First-principles data

When Y6GeAs2S3 (#12) is calculated with r2SCAN, the average interband contribution to Im(ε) in the 800–2500 nm range is 1.9.